C8H8Br2N2O3 [Cc] was studied in r2SCAN+rVV10, where its hole effective mass along b equals 5.8 m0, its m_h* (⊥ bc plane) equals 6.4 m0 and its hole effective mass along the c axis equals 50 m0.
Within r2SCAN+rVV10, C13H9CdN5S5 [P-1] is found to have a hole band mass in a direction inclined at 11° to [100] of 16 m0, a hole effective mass m_h* at 10° from the b* axis of 18 m0 and a hole effective mass at 8° from the c* axis of 41 m0.
ScAsO3 [R3m] was studied in r2SCAN, where its hole effective mass in the ab plane equals 1.8 m0 and its hole effective mass along the c axis equals 6.0 m0.
Within r2SCAN, Ti3O3N2 [Cm] is found to have a hole effective mass along b of 1.2 m0, a hole effective mass at 4 degrees from the crystallographic c direction of 1.3 m0 and a m_h at 4° to the (100) plane normal of 3.3 m0.
Ba6N3I2Cl [P-3m1] was studied in r2SCAN+rVV10, where its hole effective mass in the ab plane equals 1.8 m0 and its hole effective mass along the c axis equals 4.4 m0.
MnAs2Te4 [C2/m] was studied in r2SCAN+rVV10, where its hole effective mass along b equals 0.66 m0, its hole band mass in a direction inclined at 18° to [100] equals 0.79 m0 and its hole effective mass at 18° from the c* axis equals 1.6 m0.
Within r2SCAN+U, Sr2CrO4Cl [Pbcm] is found to have a hole effective mass along b of 18 m0, a hole effective mass along the c axis of 22 m0 and a hole effective mass along [100] of 23 m0.
Y2AgP2O [C2/m] was studied in r2SCAN, where its hole effective mass along b equals 0.35 m0, its hole band mass in a direction inclined at 12° to [100] equals 0.38 m0 and its hole effective mass at 12° from the c* axis equals 0.47 m0.
TlAuThTe3 [Cmcm] was studied in r2SCAN+rVV10, where its hole effective mass along [100] equals 0.37 m0, its hole effective mass along the c axis equals 1.3 m0 and its hole effective mass along b equals 5.4 m0.
NaCuAlF6 [P-31c] was studied in r2SCAN, where its hole effective mass in the ab plane equals 21 m0.
K3SmF6 [P21/c] was studied in r2SCAN, where its hole effective mass at 2° from the c* axis equals 21 m0 and its hole effective mass along b equals 43 m0.
TlCdHfF7 [Cmcm] was studied in r2SCAN, where its hole effective mass along b equals 2.6 m0, its hole effective mass along [100] equals 8.3 m0 and its hole effective mass along the c axis equals 19 m0.
Within r2SCAN+U+rVV10, CoHPO3·H2O [Pca21] is found to have a hole effective mass along the c axis of 4.1 m0 and a hole effective mass along [100] of 4.7 m0.
C15H10BrFO3S [P-1] was studied in r2SCAN+rVV10, where its hole effective mass along [100] equals 1.6 m0.
Within r2SCAN+rVV10, Ta3SBr7 [Cm] is found to have a hole effective mass at 19 degrees from the crystallographic c direction of 5.9 m0, a hole effective mass along b of 7.4 m0 and a m_h at 19° to the (100) plane normal of 9.8 m0.
Within r2SCAN, Sr2AgTcO6 [P21/c] is found to have a hole effective mass at 10° from the c* axis of 0.37 m0, a hole effective mass along b of 1.4 m0 and a hole band mass in a direction inclined at 10° to [100] of 2.5 m0.
RbGa(NH2)4 [P4/n] was studied in r2SCAN+rVV10, where its hole effective mass in the ab plane equals 13 m0 and its hole effective mass along the c axis equals 4.0 m0.
Within r2SCAN+rVV10, Ba2HBr2F [P-4m2] is found to have a hole effective mass in the ab plane of 8.5 m0 and a hole effective mass along the c axis of 1.4 m0.
Within r2SCAN+rVV10, Ba2Cu2HfSe5 [C2/m] is found to have a hole effective mass along b of 0.35 m0, a hole effective mass along a direction 17° from [10−1] of 1.0 m0 and a hole effective mass along a direction 7° from [101] of 1.2 m0.
AgCd2AlSe4 [I-42m] was studied in r2SCAN+rVV10, where its hole effective mass in the ab plane equals 1.4 m0 and its hole effective mass along the c axis equals 1.2 m0.
Li5CrBr8 [Cmmm] was studied in r2SCAN+U, where its hole effective mass along b equals 2.0 m0, its hole effective mass along [100] equals 3.3 m0 and its hole effective mass along the c axis equals 4.0 m0.
Within r2SCAN, NaS3 [P21/c] is found to have a hole effective mass along a direction 17° from [101] of 0.79 m0, a hole effective mass along b of 1.8 m0 and a hole effective mass along a direction 17° from [10−1] of 2.5 m0.
Bi(SeO3)Cl [Pnma] was studied in r2SCAN, where its hole effective mass along [100] equals 3.6 m0, its hole effective mass along b equals 4.8 m0 and its hole effective mass along the c axis equals 8.6 m0.
K3MnCrO8 [R3m] was studied in r2SCAN, where its hole effective mass in the ab plane equals 2.5 m0.
Within r2SCAN+rVV10, SbOF [P21/c] is found to have a hole effective mass at 9° from the c* axis of 1.1 m0, a hole effective mass along b of 2.4 m0 and a hole band mass in a direction inclined at 9° to [100] of 6.1 m0.
Within r2SCAN+U, Li5MnO4 [P-1] is found to have a hole effective mass along a direction 19° from [110] of 2.1 m0, a hole effective mass along a direction 6° from [1−10] of 5.2 m0 and a hole effective mass at 4° from the c* axis of 31 m0.
Within r2SCAN+rVV10, Na3ZnIn3Cl8 [R-3m] is found to have a hole effective mass in the ab plane of 4.6 m0 and a hole effective mass along the c axis of 0.54 m0.
Within r2SCAN+U, CaNiO(AsO4) [P212121] is found to have a hole effective mass along [100] of 2.2 m0.
GaPH4Cl4 [I41/a] was studied in r2SCAN+rVV10, where its hole effective mass in the ab plane equals 4.5 m0 and its hole effective mass along the c axis equals 18 m0.
Within r2SCAN, CoPS [Pbca] is found to have a hole effective mass along b of 0.40 m0, a hole effective mass along the c axis of 0.76 m0 and a hole effective mass along [100] of 1.1 m0.
AgPdRhF6 [P42nm] was studied in r2SCAN, where its hole effective mass in the ab plane equals 18 m0 and its hole effective mass along the c axis equals 13 m0.
Y2H2IBr3 [P3m1] was studied in r2SCAN+rVV10, where its hole effective mass in the ab plane equals 1.4 m0.